Simulation summary

Within PBEsol, Pb3Zr2TiO9 [Pm] is found to have a volume of the conventional unit cell of 207.9 Å³ and a number of formula units Z of 1.
Within HSE06+D3, NbS2Br2 [C2/m] is found to have a unit cell volume of 459.0 Å³ and a number of atoms in the cell of 20.
ScHf4N4 [I4/m] was studied in r2SCAN-L, where its volume of the unit cell equals 231.5 Å³ and its number of atoms in the cell equals 18.
LaTlI [P-3m1] was studied in SevenNet-0+D3(BJ) (machine-learned potential), where its volume of the unit cell (Z = 2) equals 216.6 Å³.
Within r2SCAN, Cs4Bi3SbN4 [Cm] is found to have a unit-cell volume of 905.5 Å³ and a number of atoms in the cell of 24.
Ba3CaBr8 [Pm-3m] was studied in PBE, where its unit cell volume equals 444.4 Å³ and its number of atoms in the cell equals 12.
ZnCdSn2P2As2 [C2] was studied in HISS, where its conventional cell volume equals 399.7 Å³ and its number of formula units Z equals 2.
Within r2SCAN, CeHf7O16 [P-42m] is found to have a unit-cell volume of 347.0 Å³, a number of atoms in the cell of 24 and a volume per atom of 14.46 Å³.
Pb6HgZnSe8 [P2/m] was studied in GFN1-xTB (tight binding), where its cell volume equals 401.3 Å³ and its number of formula units Z equals 1.
Within PBE+D3(BJ), Al4TeSeS2 [P3m1] (remark: doubtful) is found to have a unit cell volume of 194.5 Å³ and a number of formula units Z of 1.
LuIn3 [Pm-3m] was studied in r2SCAN, where its volume of the conventional unit cell equals 95.30 Å³ and its number of atoms in the cell equals 4.
Within r2SCAN, Mg6SiO8 [Fm-3m] is found to have a cell volume (Z = 4) of 573.0 Å³ and a volume per atom of 9.550 Å³.
Within PET-OMat-S (machine-learned potential), WCo2 [C2/m] is found to have a volume of the conventional unit cell of 146.5 Å³ and a number of formula units Z of 4.
Within r2SCAN, TiRu4NiAl2 [R-3m] is found to have a conventional cell volume (hexagonal axes) of 317.6 Å³ and a number of formula units Z of 3.
Within r2SCAN, NaRh2O4 [Pnma] is found to have a volume of the conventional unit cell (28 atoms) of 292.9 Å³.
GaAl(H2S)BrCl5·H2O [P-1] was studied in r2SCAN+rVV10, where its unit-cell volume (28 atoms) equals 582.1 Å³.
YMoC2 [Pnma] was studied in r2SCAN+rVV10, where its cell volume V (16 atoms) equals 206.9 Å³.
HfTi2Cu4Si4 [Imm2] was studied in PBEsol, where its cell volume (Z = 2) equals 301.3 Å³ and its volume per atom equals 13.70 Å³.
MnScBr6 [C2/m] was studied in r2SCAN+U+rVV10, where its volume of the unit cell (Z = 2) equals 449.3 Å³ and its volume per atom equals 28.08 Å³.
Within PBE, Ba2SnPbO6 [Fm-3m] is found to have a volume of the unit cell (40 atoms) of 619.9 Å³.
Within r2SCAN, TiAu2Al [Fm-3m] is found to have a volume of the unit cell of 263.6 Å³ and a number of formula units Z of 4.
Within MACE-MPA-0 (machine-learned potential), Cs2RbNi3H9 [R-3m] is found to have a conventional cell volume (hexagonal axes) of 611.9 Å³ and a number of formula units Z of 3.
Within HSE06, CsTaO3 [Pm-3m] is found to have a unit cell volume of 68.86 Å³ and a number of formula units Z of 1.
Within r2SCAN, Li8TaO6 [P-1] is found to have a unit cell volume (15 atoms) of 129.5 Å³.